Computed values

trigonal I6PuRbSn (P312, trigonal) / r2SCAN+U / Pu atomic magnetic moment μ(Pu) 4.93 μ_B
tetragonal Co2RhZr3 (P4/mmm, tetragonal) / r2SCAN / Co atomic magnetic moment μ(Co) 1.58 μ_B / Rh atomic magnetic moment μ(Rh) 0.13 μ_B
monoclinic Ba3MnMo2O9 (C2, monoclinic) / r2SCAN+U / Mn atomic magnetic moment μ(Mn) 4.16 μ_B / Mo atomic magnetic moment μ(Mo) -0.46 μ_B
rhombohedral AgBaF6 (R-3m, rhombohedral) / r2SCAN / Ag atomic magnetic moment μ(Ag) 0.46 μ_B / F atomic magnetic moment μ(F) 0.08 μ_B
tetragonal FeIr4SnZn2 (P4/mmm, tetragonal) / r2SCAN / Fe atomic magnetic moment μ(Fe) 3.45 μ_B / Ir atomic magnetic moment μ(Ir) 0.27 μ_B
TaCoNi4 (F-43m) / r2SCAN / Ta atomic magnetic moment μ(Ta) -0.17 μ_B / Co atomic magnetic moment μ(Co) 1.78 μ_B / Ni atomic magnetic moment μ(Ni) 0.21 μ_B
monoclinic CeNa2S4U (P2/m, monoclinic) / r2SCAN / Ce atomic magnetic moment μ(Ce) 1.05 μ_B / U atomic magnetic moment μ(U) 2.55 μ_B
triclinic Ag2MnO6Pu (P-1, triclinic) / r2SCAN+U / Ag atomic magnetic moment μ(Ag) -0.06 μ_B / Mn atomic magnetic moment μ(Mn) 3.26 μ_B / Pu atomic magnetic moment μ(Pu) 1.79 μ_B
monoclinic NpPdSe3Sr (P2_1/m, monoclinic) / r2SCAN+rVV10 / Pd atomic magnetic moment μ(Pd) -0.07 μ_B / Np atomic magnetic moment μ(Np) 3.43 μ_B
Li2FeV(P2O7)2 (P1) / r2SCAN+U / Fe atomic magnetic moment μ(Fe) 4.05 μ_B / V atomic magnetic moment μ(V) -1.55 μ_B
monoclinic Cl6I2K3U (C2/m, monoclinic) / r2SCAN+U / U atomic magnetic moment μ(U) 1.17 μ_B
monoclinic AuNa4Pu3S8 (C2/m, monoclinic) / r2SCAN / Au atomic magnetic moment μ(Au) -0.17 μ_B
Ca6Co3RhO12 (P-1) / r2SCAN+U / Rh atomic magnetic moment μ(Rh) -0.73 μ_B
tetragonal CuNi2V (P4/mmm, tetragonal) / r2SCAN / V atomic magnetic moment μ(V) 0.03 μ_B / Ni atomic magnetic moment μ(Ni) 0.08 μ_B
monoclinic CoMnO4 (C2/m, monoclinic) / r2SCAN+U+rVV10 / Co atomic magnetic moment μ(Co) 1.14 μ_B
tetragonal CaCuMg6O8 (P4/mmm, tetragonal) / r2SCAN+U / Cu atomic magnetic moment μ(Cu) 0.65 μ_B
tetragonal Ni15ScZn4 (P4/mmm, tetragonal) / r2SCAN / Sc atomic magnetic moment μ(Sc) -0.09 μ_B
rhombohedral Ag6F12Th (R-3, rhombohedral) / r2SCAN / Ag atomic magnetic moment μ(Ag) 0.22 μ_B
V2MnCo3Ga2 (Pn-3m) / r2SCAN / V atomic magnetic moment μ(V) 0.55 μ_B / Mn atomic magnetic moment μ(Mn) -2.17 μ_B / Co atomic magnetic moment μ(Co) 1.09 μ_B
Sr2MnV2O8(OH) (P21) / r2SCAN+U / Mn atomic magnetic moment μ(Mn) 3.34 μ_B
monoclinic HfMn2Te6Tl3 (C2/m, monoclinic) / r2SCAN+rVV10 / Mn atomic magnetic moment μ(Mn) 4.37 μ_B / Hf atomic magnetic moment μ(Hf) 0.08 μ_B
Li2USeS2 (C2/m) / r2SCAN / U atomic magnetic moment μ(U) 1.93 μ_B / Se atomic magnetic moment μ(Se) -0.07 μ_B / S atomic magnetic moment μ(S) -0.07 μ_B
rhombohedral B2EuO6Zr (R-3, rhombohedral) / r2SCAN / Eu atomic magnetic moment μ(Eu) 6.77 μ_B
cubic Cr4GaMnS8 (F-43m, cubic) / r2SCAN / Mn atomic magnetic moment μ(Mn) -4.01 μ_B / Cr atomic magnetic moment μ(Cr) 2.81 μ_B
tetragonal Al4Fe15Zn (P4/mmm, tetragonal) / r2SCAN / Zn atomic magnetic moment μ(Zn) -0.10 μ_B
hexagonal Ge2PdY6 (P-62m, hexagonal) / r2SCAN / Pd atomic magnetic moment μ(Pd) 0.07 μ_B / Ge atomic magnetic moment μ(Ge) -0.07 μ_B
cubic Cu3O4Y (Pm-3n, cubic) / r2SCAN+U / Cu atomic magnetic moment μ(Cu) 0.43 μ_B / O atomic magnetic moment μ(O) 0.20 μ_B
monoclinic CrLa2ScSe6 (P2_1/c, monoclinic) / r2SCAN / Cr atomic magnetic moment μ(Cr) 2.88 μ_B
trigonal CdF6SnV (P-31c, trigonal) / r2SCAN+U / V atomic magnetic moment μ(V) 2.29 μ_B
orthorhombic AsCaMnO5 (P2_12_12_1, orthorhombic) / r2SCAN+U / Mn atomic magnetic moment μ(Mn) 3.29 μ_B
triclinic C22H30CoN12O8 (P-1, triclinic) / r2SCAN+rVV10 / Co atomic magnetic moment μ(Co) 2.61 μ_B
rhombohedral BaCuGaSr (R3m, rhombohedral) / r2SCAN+rVV10 / Ba atomic magnetic moment μ(Ba) 0.04 μ_B